Q: What does DFT (r2SCAN) give for monoclinic Na2BiSbO4 [C2, monoclinic]?
A: The mean distance from the Na site to its 6 nearest neighbours is 2.570 Å.